| Formula | Space group | Functional | Remark | Energy relative to the composition-weighted average of Ba6SSe3Te2 and Sr6SSe3Te2 in their C2/m forms [meV/atom] |
|---|---|---|---|---|
| monoclinic Ba3Sr3SSe3Te2 | Cm | HSE06 hybrid DFT | doubtful: it includes the strain energy of another functional's geometry | 5.037 |